Calculated properties

We ran G0W0@r2SCAN on ilmenite-type MgMnO3 (start: r²SCAN) and found that its r2SCAN+G0W0 band gap is 3.70 eV, its minimum spin-conserving direct band gap (r2SCAN+G0W0) is 3.82 eV, its CBM exchange splitting ΔE_ex (G₀W₀/r²SCAN) is 0.09 eV and its quasiparticle spin splitting of the VB edge in r²SCAN-based G_0W_0 is 0.79 eV.